Simulation summary

At the HSE06 + SOC level, holes in alpha-As2Te3 (space group C2/m) shows a Seebeck coefficient S at T = 900 K and doping concentration 1e+18 cm⁻³ of -81 μV K⁻¹, a Seebeck coefficient S at T = 900 K and doping concentration 1e+19 cm⁻³ of 340 μV K⁻¹, a Seebeck coefficient S at T = 900 K and doping concentration 1e+20 cm⁻³ of 264 μV K⁻¹ and a Seebeck coefficient S at T = 900 K and doping concentration 1e+21 cm⁻³ of 118 μV K⁻¹.
At the DFT (r2SCAN) level, Hg3GeS2Se2 (space group Cmmm) (on the lattice of Pb3GeS2Se2) shows a reflectivity R(λ = 589 nm) of 51.82 %, a RI at 589 nm of 3.404, an extinction coefficient k at 589 nm of 2.978, a RI at 193 nm of 1.135 and an extinction coefficient k at 193 nm of 1.129.